DFT results

MgCoRhGe (F-43m) by r²SCAN (remark: metallic, and in good metals electrons carry most of the heat) -> K/μ 2.10, longitudinal elastic wave velocity (vl) 5.48 km s⁻¹, shear-wave speed cs 2.96 km s⁻¹, average speed of sound 3.30 km s⁻¹, Debye temperature θD 415 K, κL,min 1.1 W/(m K)
rhombohedral Rh3NbY2 (R-3m) by r²SCAN (remark: metallic, and in good metals electrons carry most of the heat) -> K/μ 2.51, longitudinal elastic wave velocity (vl) 5.13 km s⁻¹, shear-wave speed cs 2.62 km s⁻¹, average speed of sound 2.93 km s⁻¹, Debye temperature θD 329 K, κL,min 0.82 W/(m K)
triclinic SmMnSe2O6Cl (P-1) by r²SCAN+U -> K/μ 1.93, longitudinal elastic wave velocity (vl) 4.19 km s⁻¹, shear-wave speed cs 2.32 km s⁻¹, average speed of sound 2.58 km s⁻¹, Debye temperature θD 306 K, κL,min 0.78 W/(m K)
tetragonal Mn2TmGe2 (I4/mmm) by r²SCAN (remark: metallic, and in good metals electrons carry most of the heat) -> K/μ 1.82, longitudinal elastic wave velocity (vl) 4.35 km s⁻¹, shear-wave speed cs 2.45 km s⁻¹, average speed of sound 2.72 km s⁻¹, Debye temperature θD 311 K, κL,min 0.76 W/(m K)
NbCoIr (P63/mmc) by r²SCAN (remark: metallic, and in good metals electrons carry most of the heat) -> K/μ 2.16, longitudinal elastic wave velocity (vl) 5.56 km s⁻¹, shear-wave speed cs 2.97 km s⁻¹, average speed of sound 3.32 km s⁻¹, Debye temperature θD 410 K, κL,min 1.1 W/(m K)
tetragonal HgCuAgGeSe4 (I-4) by r²SCAN+rVV10 -> K/μ 3.51, longitudinal elastic wave velocity (vl) 3.60 km s⁻¹, shear-wave speed cs 1.63 km s⁻¹, average speed of sound 1.84 km s⁻¹, Debye temperature θD 189 K, κL,min 0.45 W/(m K)
monoclinic PuO5As (C2/c) by r²SCAN -> K/μ 1.58, longitudinal elastic wave velocity (vl) 3.57 km s⁻¹, shear-wave speed cs 2.09 km s⁻¹, average speed of sound 2.32 km s⁻¹, Debye temperature θD 276 K, κL,min 0.69 W/(m K)
trigonal Ag2Pt3Ni (P-3m1) by r²SCAN (remark: metallic, and in good metals electrons carry most of the heat) -> K/μ 3.05, longitudinal elastic wave velocity (vl) 4.15 km s⁻¹, shear-wave speed cs 1.98 km s⁻¹, average speed of sound 2.23 km s⁻¹, Debye temperature θD 268 K, κL,min 0.74 W/(m K)
hexagonal InZr4SbN2 (P-6m2) by r²SCAN (remark: metallic, and in good metals electrons carry most of the heat) -> K/μ 2.26, longitudinal elastic wave velocity (vl) 5.50 km s⁻¹, shear-wave speed cs 2.90 km s⁻¹, average speed of sound 3.24 km s⁻¹, Debye temperature θD 372 K, κL,min 0.93 W/(m K)
tetragonal Au4PtPd4 (I4/mmm) by r²SCAN (remark: metallic, and in good metals electrons carry most of the heat) -> K/μ 3.86, longitudinal elastic wave velocity (vl) 3.87 km s⁻¹, shear-wave speed cs 1.70 km s⁻¹, average speed of sound 1.92 km s⁻¹, Debye temperature θD 226 K, κL,min 0.63 W/(m K)
tetragonal ZnNaAs (P4/nmm) by r²SCAN -> K/μ 1.71, longitudinal elastic wave velocity (vl) 4.16 km s⁻¹, shear-wave speed cs 2.38 km s⁻¹, average speed of sound 2.65 km s⁻¹, Debye temperature θD 290 K, κL,min 0.67 W/(m K)
tetragonal LiCa2C3H (P4/mbm) by r²SCAN -> K/μ 1.80, longitudinal elastic wave velocity (vl) 7.62 km s⁻¹, shear-wave speed cs 4.31 km s⁻¹, average speed of sound 4.79 km s⁻¹, Debye temperature θD 617 K, κL,min 1.7 W/(m K)
hexagonal SnAgHo (P6_3mc) by r²SCAN (remark: metallic, and in good metals electrons carry most of the heat) -> K/μ 1.74, longitudinal elastic wave velocity (vl) 3.91 km s⁻¹, shear-wave speed cs 2.23 km s⁻¹, average speed of sound 2.48 km s⁻¹, Debye temperature θD 258 K, κL,min 0.57 W/(m K)
hexagonal Sc10Ge3As3 (P-62m) by r²SCAN (remark: metallic, and in good metals electrons carry most of the heat) -> K/μ 1.37, longitudinal elastic wave velocity (vl) 6.25 km s⁻¹, shear-wave speed cs 3.80 km s⁻¹, average speed of sound 4.20 km s⁻¹, Debye temperature θD 462 K, κL,min 1.1 W/(m K)
TiIrZnAl (F-43m) by r²SCAN -> K/μ 3.37, longitudinal elastic wave velocity (vl) 5.17 km s⁻¹, shear-wave speed cs 2.38 km s⁻¹, average speed of sound 2.68 km s⁻¹, Debye temperature θD 329 K, κL,min 0.94 W/(m K)
hexagonal Bi3La5Br (P6_3/mcm) by r²SCAN+rVV10 (remark: metallic, and in good metals electrons carry most of the heat) -> K/μ 1.69, longitudinal elastic wave velocity (vl) 3.55 km s⁻¹, shear-wave speed cs 2.04 km s⁻¹, average speed of sound 2.27 km s⁻¹, Debye temperature θD 214 K, κL,min 0.43 W/(m K)
orthorhombic SnY2Sb (Cmcm) by r²SCAN+rVV10 (remark: metallic, and in good metals electrons carry most of the heat) -> K/μ 1.78, longitudinal elastic wave velocity (vl) 4.39 km s⁻¹, shear-wave speed cs 2.49 km s⁻¹, average speed of sound 2.77 km s⁻¹, Debye temperature θD 270 K, κL,min 0.56 W/(m K)
Cu3Al2 (R-3m) by r²SCAN (remark: metallic, and in good metals electrons carry most of the heat) -> K/μ 2.83, longitudinal elastic wave velocity (vl) 5.69 km s⁻¹, shear-wave speed cs 2.79 km s⁻¹, average speed of sound 3.13 km s⁻¹, Debye temperature θD 401 K, κL,min 1.2 W/(m K)
triclinic silver(II) triflate (AgC2S2O6F6) (P-1) by r²SCAN+rVV10 -> K/μ 2.42, longitudinal elastic wave velocity (vl) 2.98 km s⁻¹, shear-wave speed cs 1.54 km s⁻¹, average speed of sound 1.72 km s⁻¹, Debye temperature θD 217 K, κL,min 0.61 W/(m K)
monoclinic Cu2Ca3SrO6 (Cm) by r²SCAN -> K/μ 1.79, longitudinal elastic wave velocity (vl) 6.74 km s⁻¹, shear-wave speed cs 3.82 km s⁻¹, average speed of sound 4.25 km s⁻¹, Debye temperature θD 539 K, κL,min 1.5 W/(m K)
cubic AlPtSc4 (F-43m) by r²SCAN (remark: metallic, and in good metals electrons carry most of the heat) -> K/μ 2.39, longitudinal elastic wave velocity (vl) 5.02 km s⁻¹, shear-wave speed cs 2.60 km s⁻¹, average speed of sound 2.91 km s⁻¹, Debye temperature θD 313 K, κL,min 0.74 W/(m K)
tetragonal CuRh4Ti3 (P4/mmm) by r²SCAN (remark: metallic, and in good metals electrons carry most of the heat) -> K/μ 4.56, longitudinal elastic wave velocity (vl) 5.44 km s⁻¹, shear-wave speed cs 2.24 km s⁻¹, average speed of sound 2.54 km s⁻¹, Debye temperature θD 312 K, κL,min 0.94 W/(m K)
monoclinic iron(III) hydrogen pyrophosphate (FeHP2O7) (P2_1/c) by r²SCAN+U -> K/μ 0.91, longitudinal elastic wave velocity (vl) 5.25 km s⁻¹, shear-wave speed cs 3.50 km s⁻¹, average speed of sound 3.83 km s⁻¹, Debye temperature θD 508 K, κL,min 1.4 W/(m K)
tetragonal Sn2ZnCdCu4S8 (P-42m) by r²SCAN -> K/μ 2.63, longitudinal elastic wave velocity (vl) 4.89 km s⁻¹, shear-wave speed cs 2.46 km s⁻¹, average speed of sound 2.75 km s⁻¹, Debye temperature θD 300 K, κL,min 0.73 W/(m K)